Computed values

Q: What does HSE06 give for Ge2MnTe4 [C2/m]?
A: The unit-cell volume (Z = 2) is 390.5 Å³.

Q: What does RPBE give for LiCaGaP2 [I-4m2]?
A: The unit-cell volume is 195.9 Å³ and the number of atoms in the cell is 10.